r2SCAN+rVV10 gives Li2BaPtCl8 (P-1) a calculated band gap of 1.67 eV. DFT (r2SCAN) predicts that RuSb on InP(001) has an interface energy of 0.69 J/m2. DFT (r2SCAN) gives Ba2Pd8P (Amm2, orthorhombic) an electronic density of states at the Fermi level N(EF) of 0.44 per eV per atom. r2SCAN with spin–orbit coupling predicts that CrFe2Co (P4/mmm) has a mL(Co) with spins along the c direction of 0.054 μ_B, a Cr orbital magnetic moment (spin quantization axis along a) of -0.013 μ_B and a Co orbital magnetic moment (spin quantization axis along a) of 0.056 μ_B. DFT (r2SCAN) predicts that Sc2Pd5Ge (Pbam, orthorhombic) has a L* (CIELAB colour) of 77, a colour parameter a* of -1, a CIE b* of 0.00 and a chroma C* of 1. DFT (r2SCAN) predicts that Cs2ThMo3O12 (Pnnm, orthorhombic) has a per-atom electron population of the occupied Cs(5p) states of 6.0, a centroid of the occupied Cs 5p PDOS (E_VBM = 0) of -5.43 eV, a per-atom electron population of the occupied Th(6d) states of 1.3, a centroid of the occupied Th 6d PDOS (E_VBM = 0) of -3.02 eV, a per-atom electron population of the occupied Th(5f) states of 0.6 and a centroid of the occupied Th 5f PDOS (E_VBM = 0) of -1.80 eV. HSE06 with spin–orbit coupling gives p-type conduction in hexagonal perovskite Ba3MgSb2O9 a thermopower at 600 K for a doping level of 1e+18 cm⁻³ of 772 uV/K, a thermopower at 600 K for a doping level of 1e+19 cm⁻³ of 574 uV/K, a thermopower at 600 K for a doping level of 1e+20 cm⁻³ of 379 uV/K and a thermopower at 600 K for a doping level of 1e+21 cm⁻³ of 201 uV/K. r2SCAN with spin–orbit coupling predicts that Ta3Fe3N (Fd-3m) has a Ta orbital magnetic moment (spin quantization axis along a) of 0.019 μ_B.